DFT results

According to r2SCAN, Sr2Cu6ZnAl (space group C2/m) has a real part of the relative permittivity at 633 nm of -10 and an optical dielectric constant (imaginary part, 633 nm) of 10.

According to r2SCAN, Mg3PdGa (space group Pmmn) has a real part of the relative permittivity at 633 nm of -16 and an optical dielectric constant (imaginary part, 633 nm) of 24.

According to r2SCAN, Ni2HfSb (space group P63/mmc) has a real part of the relative permittivity at 633 nm of 11 and an optical dielectric constant (imaginary part, 633 nm) of 17.

At the r2SCAN level, BaAuIn2Ga (space group I4mm) shows a real part of the relative permittivity at 633 nm of -6.4 and an optical dielectric constant (imaginary part, 633 nm) of 19.

According to r2SCAN, Cu3NiS4 (space group I-42m) has a real part of the relative permittivity at 633 nm of -6.6 and an optical dielectric constant (imaginary part, 633 nm) of 2.7.

According to r²SCAN+rVV10, Pt3RhTe8 (space group R-3m) has a real part of the relative permittivity at 633 nm of 12 and an optical dielectric constant (imaginary part, 633 nm) of 20.

According to r2SCAN, Ti4CSb2P (space group P-3m1) has a real part of the relative permittivity at 633 nm of -2.9 and an optical dielectric constant (imaginary part, 633 nm) of 17.

At the r²SCAN+rVV10 level, SrAgPb2Cl8 (space group P2/m) shows a real part of the relative permittivity at 633 nm of 3.4 and an optical dielectric constant (imaginary part, 633 nm) of 0.91.